Computed values

NiAl2 (P-3m1, No. 164) by MEAM (force field) → unit cell volume (3 atoms) 42.20 Å³